Simulation summary

Br6CsMgSc (P312)
functional: r2SCAN
r2SCAN band gap without spin-orbit coupling: 3.76 eV

AgAlGeO4 (I-4)
functional: r2SCAN
r2SCAN band gap without spin-orbit coupling: 2.17 eV

caesium hexatantalate (Cs8Ta6O19) (I4/m)
functional: r2SCAN
r2SCAN band gap without spin-orbit coupling: 4.19 eV

S3SiTl2 (C2/m)
functional: r2SCAN
r2SCAN band gap without spin-orbit coupling: 2.18 eV
measured: S3SiTl2 (P-1): band gap 2.6 eV

Cs2O6PuRb2 (C2/m)
functional: r2SCAN
r2SCAN band gap without spin-orbit coupling: 0.76 eV

MgTiSiO5 (Cc)
functional: r2SCAN
r2SCAN band gap without spin-orbit coupling: 3.45 eV

As2Cu2K3Rb (Pm)
functional: r2SCAN
r2SCAN band gap without spin-orbit coupling: 1.33 eV

stannic selenite (Sn(SeO3)2) (R3)
functional: r2SCAN
r2SCAN band gap without spin-orbit coupling: 3.63 eV

Cs2I4Sr (C2/m)
functional: r2SCAN
r2SCAN band gap without spin-orbit coupling: 3.96 eV

HfLi3S8Y3 (R-3m)
functional: r2SCAN
r2SCAN band gap without spin-orbit coupling: 2.07 eV